Calculated properties

SCAN+rVV10 gives SrPtWO6 in P312 an electron band mass of 2.55 m_0. r2SCAN+rVV10 gives Ba3P2 in #122 an electron band mass of 0.81 m_0. r2SCAN gives SrSO4 in #181 an electron band mass of 0.63 m_0. r2SCAN+U gives Ba3Mn2O8 in R-3m an electron band mass of 3.00 m_0.